r2SCAN meta-GGA gives Ag2CdSnSeSTe2 (space group Cm, No. 8) a lowest ω_opt(Γ) (< 0 if imaginary) of 25.01 1/cm.
DFT (PBEsol) gives In3AlAs3P (space group R3m) a lowest ω_opt(Γ) (< 0 if imaginary) of 36.57 1/cm, a lattice thermal conductivity at room temperature, averaged over x, y and z of 15.31 W/m·K, a phonon thermal conductivity perpendicular to the c-axis at room temperature of 17.75 W/m·K and a lattice thermal conductivity (κxx + κyy + κzz)/3 at room temperature with one isotope per element of 15.34 W/m·K.
HSE06 hybrid DFT predicts that CaLa2Zn (space group P4/mmm, No. 123) ((100)-plane biaxial strain: +1.6%) has a lowest ω_opt(Γ) (< 0 if imaginary) of 76.16 1/cm.
DFT (PBEsol) gives Sn2Pb9Si (space group P3m1) a lowest ω_opt(Γ) (< 0 if imaginary) of 11.95 1/cm.
r2SCAN meta-GGA predicts that CaGaAlSe2S2 (space group P21, No. 4) ((010)-plane biaxial strain: -1.6%) has a lowest ω_opt(Γ) (< 0 if imaginary) of 24.08 1/cm, an ε∞ (isotropic average) of 5.073 and a mean long-wavelength refractive index of 2.252.
SevenNet-0+D3(BJ) (machine-learned potential) predicts that Rb2NaTlI4 (space group P2/m) has a lowest ω_opt(Γ) (< 0 if imaginary) of 22.26 1/cm.
PET-OMat-S (machine-learned potential) predicts that Ag2InGaO4 (space group Pmma, No. 51) has a lowest ω_opt(Γ) (< 0 if imaginary) of 29.60 1/cm, a lattice thermal conductivity at room temperature, averaged over x, y and z of 8.250 W/m·K and a lattice thermal conductivity (κxx + κyy + κzz)/3 at room temperature with one isotope per element of 8.285 W/m·K.
DFT (PBEsol) gives CaTiNi2 (space group P4/mmm, No. 123) a lowest ω_opt(Γ) (< 0 if imaginary) of 112.2 1/cm, a phonon resistivity ρph perpendicular to c at room temperature of 15.52 μΩ·cm, a 300 K lattice-scattering resistivity along c of 33.44 μΩ·cm, a total EPC strength λ of 0.279 and a 300 K electron mean free path of 6.733 nm.
DFT (PBEsol) gives CaRh3GaGe (space group P-6m2, No. 187) a lowest ω_opt(Γ) (< 0 if imaginary) of 62.30 1/cm.
DFT (PBEsol) predicts that Hf2V3Co (space group R-3m, No. 166) (under uniaxial strain of +2% in the [11-20] direction) has a lowest ω_opt(Γ) (< 0 if imaginary) of 104.5 1/cm.
r2SCAN meta-GGA predicts that TaMoPt4 (space group Pmmm, No. 47) has a lowest ω_opt(Γ) (< 0 if imaginary) of 75.68 1/cm.
rev-vdW-DF2 predicts that ordered W0.5Mo0.5S2 (space group P-6m2, No. 187) (under uniaxial strain of -3% in the [11-20] direction) has a lowest ω_opt(Γ) (< 0 if imaginary) of 28.70 1/cm.
SevenNet-0+D3(BJ) (machine-learned potential) gives C8H2Br4O4 (space group C2/m, No. 12) a lowest ω_opt(Γ) (< 0 if imaginary) of 38.59 1/cm.
rVV10 predicts that Zr3S3Se2Te (space group R3, No. 146) has a lowest ω_opt(Γ) (< 0 if imaginary) of 63.42 1/cm.
HSE06 hybrid DFT gives Al3B2P3As2 (space group R3m) (-0.75% biaxial strain in the (0001) plane) a lowest ω_opt(Γ) (< 0 if imaginary) of 68.63 1/cm.
DFT (PBEsol) predicts that CaCdSi2N4 (space group I-4, No. 82) (in the unit cell of CaZnSi2N4) has a lowest ω_opt(Γ) (< 0 if imaginary) of 155.1 1/cm, an ε∞ (isotropic average) of 5.406 and a mean long-wavelength refractive index of 2.325.
SG4 gives ScInSe2 (space group P-3m1, No. 164) a lowest ω_opt(Γ) (< 0 if imaginary) of 45.64 1/cm.
r2SCAN meta-GGA predicts that Hg2Zn2Se3Te (space group C2) has a lowest ω_opt(Γ) (< 0 if imaginary) of 26.03 1/cm.
DFT (PBEsol) predicts that Al3BNP3 (space group Cm, No. 8) (P = 2 GPa) has a lowest ω_opt(Γ) (< 0 if imaginary) of 94.88 1/cm.
HSE06 hybrid DFT predicts that In2GaAlP3Sb (space group Cm, No. 8) ((001)-plane biaxial strain: +2%) has a lowest ω_opt(Γ) (< 0 if imaginary) of 65.14 1/cm.
HSE06 hybrid DFT gives NiSi2P3 (space group Imm2) (+3% uniaxial strain along [100]) a lowest ω_opt(Γ) (< 0 if imaginary) of 139.4 1/cm.
DFT (PBEsol) gives K3SbSe3 (space group R3m, No. 160) a lowest ω_opt(Γ) (< 0 if imaginary) of 63.59 1/cm, an ε∞ (isotropic average) of 4.847, a mean long-wavelength refractive index of 2.202 and a ne − no of -0.300.
r2SCAN meta-GGA gives KInH2F4 (space group I422, No. 97) a lowest ω_opt(Γ) (< 0 if imaginary) of -70.96 1/cm.
r2SCAN meta-GGA gives Nb4CuGa (space group I422) a lowest ω_opt(Γ) (< 0 if imaginary) of 106.8 1/cm.
DFT (PBEsol) predicts that In4GaP5 (space group I-4) has a lowest ω_opt(Γ) (< 0 if imaginary) of 76.01 1/cm.
PET-OMAD-S (machine-learned potential) gives NbZrAl4 (space group F-43m, No. 216) a lowest ω_opt(Γ) (< 0 if imaginary) of 131.4 1/cm.
HSE06 hybrid DFT gives Ta8Ge3C (space group P422, No. 89) a lowest ω_opt(Γ) (< 0 if imaginary) of 59.82 1/cm.
DFT (PBEsol) predicts that In2Ga3As3Sb2 (space group R3m, No. 160) has a lowest ω_opt(Γ) (< 0 if imaginary) of 27.90 1/cm.
r2SCAN meta-GGA predicts that HgMgSe2 (space group Pmc21) has a lowest ω_opt(Γ) (< 0 if imaginary) of 20.92 1/cm.
HSE06 hybrid DFT predicts that ScTiInAl (space group I4/mmm, No. 139) has a lowest ω_opt(Γ) (< 0 if imaginary) of 110.5 1/cm.
rVV10 predicts that SnPt2S4Se2 (space group P3m1, No. 156) (under uniaxial strain of -1.5% in the [1-100] direction) has a lowest ω_opt(Γ) (< 0 if imaginary) of 24.74 1/cm.
DFT (PBEsol) gives TiAu2 (space group I4/mmm) (-1.2% biaxial strain in the (100) plane) a lowest ω_opt(Γ) (< 0 if imaginary) of 119.0 1/cm.